Simulation summary

We ran r2SCAN meta-GGA on Sr2Cu6P5 (I4/mmm) and found that its conventional cell volume is 410.8 Å³ and its number of formula units Z is 2.
When Fe2Re4O16(S2)·12H2O (P-1, #2) is calculated with r2SCAN+rVV10, the conventional cell volume (Z = 1) is 713.4 Å³.
When cubic perovskite barium metatitanate is calculated with DFT (PBEsol), the conventional cell volume (5 atoms) is 62.67 Å³.
We ran optB86b-vdW on SrCdSi (P6_3/mmc, #194) and found that its conventional cell volume is 155.8 Å³ and its number of formula units Z is 2.
When YGaF6 (C2/m) is calculated with r2SCAN+rVV10, the conventional cell volume (16 atoms) is 200.6 Å³.
When CsCu2I2Cl (P2_1/m, #11) is calculated with r2SCAN+rVV10, the conventional cell volume is 365.3 Å³ and the number of atoms in the cell is 12.
When cadmium diarsenide (CdAs2) (Pna2_1, #33) is calculated with r2SCAN meta-GGA, the conventional cell volume is 330.0 Å³, the number of formula units Z is 4 and the volume per atom is 27.50 Å³.
We ran r2SCAN meta-GGA on CuGaSeTe (I212121) and found that its conventional cell volume is 392.5 Å³ and its number of atoms in the cell is 16.
We ran r2SCAN meta-GGA on Ca3Pt2Zn2P4 (P-3m1) and found that its conventional cell volume is 215.2 Å³, its number of atoms in the cell is 11 and its volume per atom is 19.56 Å³.
When CsCl-type YCu is calculated with DFT (PBE), the conventional cell volume is 42.20 Å³, the number of atoms in the cell is 2 and the volume per atom is 21.10 Å³.
When wurtzite magnesium selenide (P6_3mc, #186) is calculated with DFT (PBEsol), the conventional cell volume (Z = 2) is 104.6 Å³ and the volume per atom is 26.15 Å³.
We ran DFT (PBE) on LiBC5 (Amm2, #38) and found that its conventional cell volume is 130.7 Å³, its number of formula units Z is 2 and its volume per atom is 9.339 Å³.